r2SCAN run on AgPtAsO₆ (space group P3̄1c, #163) finished: E above hull = 60 meV per atom, cohesive energy = 3.87 eV/atom, DOS(EF) = 0.28 per eV per atom, γ_band = 5.85 mJ/(mol K²), ρ = 7.75 g/cc, formation energy E_f calculated with spin–orbit coupling (SOC) = -0.717 eV/atom
r2SCAN run on Mn₂Fe (space group I4/mmm, #139) finished: E above hull = 50 meV per atom, cohesive energy = 3.66 eV/atom, DOS(EF) = 0.72 per eV per atom, γ_band = 5.07 mJ/(mol K²), ρ = 7.06 g/cc
r2SCAN run on ScCoGa₄ (space group Cmcm, #63) finished: E above hull = 56 meV per atom, cohesive energy = 3.76 eV/atom, DOS(EF) = 0.33 per eV per atom, γ_band = 4.62 mJ/(mol K²), ρ = 6.76 g/cc
r²SCAN+rVV10 run on Cs₂OsP₂ (space group Ibam, #72) finished: E above hull = 64 meV per atom, cohesive energy = 3.89 eV/atom, DOS(EF) = 0.57 per eV per atom, γ_band = 6.70 mJ/(mol K²), ρ = 5.38 g/cc, formation energy E_f calculated with spin–orbit coupling (SOC) = -0.429 eV/atom
ab initio molecular dynamics (r²SCAN, at a learned potential's melting point) run on Ti2Sn3 (space group Cmce) finished: enthalpy of fusion from ab initio molecular dynamics = 132.0 kJ/mol, volume expansion on melting ΔV/Vs = 8.6 %, volume per atom of the crystalline phase at the predicted melting temperature (DFT-MD) = 22.25 A^3/atom, AIMD liquid density at the calculated melting point = 6.21 g/cc, average atomic diffusion coefficient in the melt at the calculated melting point (AIMD) = 1.4 10⁻⁵ cm²/s, liquid-phase Fermi-level DOS from first-principles molecular dynamics at the computed melting point = 0.92 per eV and atom
PBEsol+DMFT run on Mg₂TiAu₃ (space group P4/mmm, #123), (101) surface, 9.1 Å film finished: coefficient of the T-linear term in the electronic heat capacity = 12.168 mJ/(mol K²)
r²SCAN+rVV10 run on non-crystalline SiBaOx (Si:Ba = 90:10) (remark: a learned potential made the glass) finished: vibrational contribution to the entropy at room temperature = 1.88 k_B per atom, ZPE = 100 meV per atom
r2SCAN run on Pt3Ga7 finished: relative volume change upon formation from the pure elements = -5.59 %, ΔfH = -539 kJ/mol, ΔE vs. competing phases = 7.7 kJ/mol, modulus of elasticity = 158 GPa, bulk modulus (K) = 130 GPa, polycrystalline shear modulus = 61 GPa
PBEsol+DMFT run on CaRh₂Al₂ (space group P4/mbm, #127) finished: coefficient of the T-linear term in the electronic heat capacity = 3.535 mJ/(mol K²)
r2SCAN run on MgInGa₆ (space group P4/mmm, #123) finished: E above hull = 119 meV per atom, cohesive energy = 2.58 eV/atom, DOS(EF) = 0.36 per eV per atom, γ_band = 6.80 mJ/(mol K²), ρ = 6.09 g/cc
r2SCAN run on YBi₂O₄Cl (space group P4/mmm, #123) finished: CV at 50 K = 44.0 J/(mol K), CV at 100 K = 90.4 J/(mol K), CV at 200 K = 144.8 J/(mol K), CV at 298 K = 169.6 J/(mol K), CV at 600 K = 191.2 J/(mol K), CV at 1000 K = 196.0 J/(mol K)
r²SCAN+rVV10 run on Ba₄GaI₂Br (space group P2/m, #10) finished: E above hull = 17 meV per atom, cohesive energy = 3.46 eV/atom, DOS(EF) = 0.37 per eV per atom, γ_band = 7.04 mJ/(mol K²), ρ = 4.80 g/cc, formation energy E_f calculated with spin–orbit coupling (SOC) = -1.409 eV/atom
r2SCAN run on ScMg₄ (space group I4/mmm, #139) finished: E above hull = 4 meV per atom, cohesive energy = 2.20 eV/atom, DOS(EF) = 0.50 per eV per atom, γ_band = 5.95 mJ/(mol K²), ρ = 2.06 g/cc
r²SCAN+U run on CoSnF₆ (space group R3̄, #148) finished: vibrational entropy S_vib at T = 50 K = 16.0 J/(mol K), vibrational entropy S_vib at T = 100 K = 55.2 J/(mol K), vibrational entropy S_vib at T = 200 K = 133.6 J/(mol K), vibrational entropy S_vib at T = 298 K = 195.2 J/(mol K), vibrational entropy S_vib at T = 600 K = 320.8 J/(mol K), vibrational entropy S_vib at T = 1000 K = 419.2 J/(mol K)
r2SCAN run on Ca₂Pd₃Ag (space group R3̄m, #166) finished: E above hull = 0.0 meV per atom, cohesive energy = 3.84 eV/atom, DOS(EF) = 0.36 per eV per atom, γ_band = 5.16 mJ/(mol K²), ρ = 7.22 g/cc
r²SCAN+U+rVV10 run on NiPd₂I₆ (space group C2/m, #12) finished: E above hull = 65 meV per atom, DOS(EF) = 0.08 per eV per atom, γ_band = 1.71 mJ/(mol K²), ρ = 5.87 g/cc, formation energy E_f calculated with spin–orbit coupling (SOC) = -0.198 eV/atom